Formula & Space group & Theory & Elastic stiffness C44 [GPa] & Elastic stiffness C55 [GPa] & Elastic stiffness C66 [GPa] & Elastic stiffness C15 [GPa] & Elastic stiffness C25 [GPa] & Elastic stiffness C35 [GPa] \\
\hline
ZrAg$_9$ & C2/m & DFT-r2SCAN & 48.0 & 29.0 & 55.4 & -11.0 & 2.4 & 13.0 \\